Calculated properties

* GeZn5O6 [P3m1]: PBE unit cell volume 156.6 Å³, number of atoms in the cell 12
* AuGaSe2 [P-4m2]: r2SCAN+D4 volume of the conventional unit cell 97.13 Å³, number of formula units Z 1
* Na4PtO4 [I4/m]: PBEsol conventional cell volume (18 atoms) 237.6 Å³, volume per atom 13.20 Å³
* CoNi2Si3 [P4/mmm]: r²SCAN volume of the conventional unit cell (Z = 1) 64.09 Å³
* TiNbMoAl2 [P-1]: PBEsol unit-cell volume (Z = 2) 158.5 Å³, volume per atom 15.85 Å³
* NiAu4Cu [P4/mmm]: r2SCAN+rVV10 unit-cell volume 90.54 Å³, number of atoms in the cell 6
* Fe2ScMoO6 [R3]: r2SCAN+U volume of the conventional unit cell (hexagonal axes) 330.6 Å³, number of atoms in the cell 30
* fluorite-type titanium(II) hydride: PBE volume of the conventional unit cell (Z = 4) 86.29 Å³, volume per atom 7.191 Å³
* In3PAs2 [P3m1]: GFN1-xTB (tight binding) unit cell volume 165.1 Å³, number of atoms in the cell 6
* MoSbO5 [Pc]: r2SCAN+rVV10 unit cell volume (56 atoms) 699.4 Å³
* LiFeF4 [I-4]: HSE06 unit cell volume 299.4 Å³, number of formula units Z 2, volume per atom 24.95 Å³
* InAl4P5 [I-4]: HISS+SOC conventional cell volume 423.4 Å³, number of atoms in the cell 20, volume per atom 21.17 Å³